- Cs2Mo3O12Se [P63, No. 173], at 600 K: r2SCAN median phonon mean free path for heat conduction 1.9 nm, median v_g (heat carriers) 1.7 km/s, thermal-conductivity-weighted median phonon lifetime 1.7 ps
- Nb6MnK2Cl18 [R-3, No. 148], at 300 K: r²SCAN+U median phonon mean free path for heat conduction 20 nm, median v_g (heat carriers) 2.0 km/s, thermal-conductivity-weighted median phonon lifetime 7.3 ps
- TiFe2O5 [C2/c, No. 15], at 300 K: r²SCAN+U median phonon mean free path for heat conduction 22 nm, median v_g (heat carriers) 3.7 km/s, thermal-conductivity-weighted median phonon lifetime 5.5 ps
- Cr2MnTeO8 [Cmmm, No. 65], at 600 K: r²SCAN+U median phonon mean free path for heat conduction 34 nm, median v_g (heat carriers) 4.2 km/s, thermal-conductivity-weighted median phonon lifetime 7.6 ps
- CuCeH4 [Ama2, No. 40], at 300 K: r2SCAN median phonon mean free path for heat conduction 43 nm, median v_g (heat carriers) 2.5 km/s, thermal-conductivity-weighted median phonon lifetime 17 ps
- Ni4Zr3Sb2As2 [I-42m, No. 121], at 600 K: r2SCAN median phonon mean free path for heat conduction 22 nm, median v_g (heat carriers) 2.8 km/s, thermal-conductivity-weighted median phonon lifetime 6.5 ps
- Au4Tl2S3 [Pmmn, No. 59], at 300 K: r2SCAN median phonon mean free path for heat conduction 3.7 nm, median v_g (heat carriers) 0.94 km/s, thermal-conductivity-weighted median phonon lifetime 3.9 ps
- Al2CaAs2O7 [R32, No. 155], at 600 K: r2SCAN median phonon mean free path for heat conduction 10 nm, median v_g (heat carriers) 3.1 km/s, thermal-conductivity-weighted median phonon lifetime 3.0 ps